{"compound": "C10H18MnN2O8", "space_group": "P21/c", "method": "r²SCAN+rVV10", "mean atoms-in-molecules (AIM) charge on N [e]": -1.31, "mean atoms-in-molecules (AIM) charge on H [e]": 0.20, "mean atoms-in-molecules (AIM) charge on Mn [e]": 1.60, "mean atoms-in-molecules (AIM) charge on C [e]": 0.77, "mean atoms-in-molecules (AIM) charge on O [e]": -1.28}
{"compound": "AgAlCs2Sb2", "space_group": "Ibam", "method": "r²SCAN+rVV10", "mean atoms-in-molecules (AIM) charge on Cs [e]": 0.68, "mean atoms-in-molecules (AIM) charge on Ag [e]": -0.04, "mean atoms-in-molecules (AIM) charge on Al [e]": 1.65, "mean atoms-in-molecules (AIM) charge on Sb [e]": -1.48}
{"compound": "C14 Al2Zr", "method": "r2SCAN", "mean atoms-in-molecules (AIM) charge on Zr [e]": 0.96, "mean atoms-in-molecules (AIM) charge on Al [e]": -0.48}
{"compound": "C11H12O5", "space_group": "P-1", "method": "r²SCAN+rVV10", "mean atoms-in-molecules (AIM) charge on C [e]": 0.46, "mean atoms-in-molecules (AIM) charge on H [e]": 0.07, "mean atoms-in-molecules (AIM) charge on O [e]": -1.18}